Calculated properties

Q: What does r2SCAN+rVV10 give for Bi2Ti4O11 (C2/c)?
A: The unit cell volume (Z = 4) is 825.5 Å³ and the volume per atom is 12.14 Å³.

Task: estimate the SevenNet-0 (machine-learned potential) result for beta′-RuNb.
Answer: unit cell volume 32.35 Å³, number of formula units Z 1 and volume per atom 16.17 Å³

Q: What does DFT-HSE06 give for Hf₄FeNi intermetallic (P4/mmm)?
A: The unit cell volume (6 atoms) is 106.8 Å³.

Task: estimate the DFT-PBEsol result for NiW₂ intermetallic (Fm-3m).
Answer: unit cell volume 186.3 Å³ and number of formula units Z 4

Q: What does PET-OMat-S (machine-learned potential) give for V₄CN₃ (Pm-3m)?
A: The unit cell volume (Z = 1) is 70.70 Å³ and the volume per atom is 8.838 Å³.

Q: What does DFT-PBEsol give for Mn5Fe (Amm2)?
A: The unit cell volume (12 atoms) is 122.7 Å³ and the volume per atom is 10.22 Å³.

Q: What does DFT-r2SCAN give for the chromium iridium carbide Cr₂IrC (R3m)?
A: The unit cell volume (hexagonal axes) is 130.2 Å³ and the number of atoms in the cell is 12.

Q: What does MACE-MPA-0 (machine-learned potential) give for the yttrium ruthenium boride YRu₁₂B₆ (R-3m)?
A: The unit cell volume (hexagonal axes) is 716.5 Å³ and the number of formula units Z is 3.